{"compound": "amorphous silver-tellurium (11 at.% Ag and 89 at.% Te)", "method": "r2SCAN+rVV10", "remark": "a learned potential made the glass", "harmonic heat capacity at 500 K [kJ/(kg K)]": 0.198, "harmonic heat capacity at 600 K [kJ/(kg K)]": 0.198}
{"compound": "BaZrO3", "space_group": "R-3c, no. 167", "system": "negative charge carriers (e⁻)", "method": "r2SCAN + spin-orbit coupling", "(S²σ/τ)_max at room temperature [×10¹⁰ W/(m K² s)]": 13, "(S²σ/τ)_max at T = 600 K [×10¹⁰ W/(m K² s)]": 43, "(S²σ/τ)_max at T = 900 K [×10¹⁰ W/(m K² s)]": 81}